1. Rb2LiNbS4 (P-1): r2SCAN+rVV10 ΔE_hull 0.0 meV atom⁻¹, cohesive energy 4.23 eV per atom, ρ_calc 2.98 g/cc
2. NbP4O12 (C2/c): r²SCAN ΔE_hull 16 meV atom⁻¹, cohesive energy 5.51 eV per atom, ρ_calc 3.02 g/cc
3. NaFe2I2Br6 (P-1, No. 2): r2SCAN+U+rVV10 ΔE_hull 135 meV atom⁻¹, ρ_calc 3.60 g/cc, heat of formation with spin-orbit effects included -0.664 eV per atom
4. Eu2ThH8 (Immm): r²SCAN ΔE_hull 0.0 meV atom⁻¹, cohesive energy 3.29 eV per atom, ρ_calc 7.25 g/cc, heat of formation with spin-orbit effects included -0.653 eV per atom
5. Fr2CoS2 (Ibam): r2SCAN+rVV10 ΔE_hull 0.0 meV atom⁻¹, ρ_calc 5.86 g/cc, heat of formation with spin-orbit effects included -1.011 eV per atom
6. Ba5Fe4S11 (Pmn2_1, No. 31): r2SCAN+rVV10 ΔE_hull 0.0 meV atom⁻¹, cohesive energy 4.80 eV per atom, ρ_calc 4.08 g/cc
7. MnPaPu2O8 (P-1, No. 2): r²SCAN ΔE_hull 64 meV atom⁻¹, cohesive energy 6.52 eV per atom, ρ_calc 9.80 g/cc, heat of formation with spin-orbit effects included -3.319 eV per atom
8. FrCeCuS3 (Cmcm): r2SCAN+rVV10 ΔE_hull 0.0 meV atom⁻¹, ρ_calc 5.36 g/cc, heat of formation with spin-orbit effects included -1.605 eV per atom